Calculated properties

According to r2SCAN meta-GGA, intermetallic Y4MgRuZn2 (R-3m, No. 166) has an energy above the convex hull of 22 meV/atom, a cohesive energy (E_coh) of 3.75 eV atom⁻¹, an electronic density of states at the Fermi level N(E_F) of 0.58 per eV per atom, a band-structure Sommerfeld coefficient γ_band of 10.96 mJ/(mol K²) and a calculated density of 5.57 g/cm3.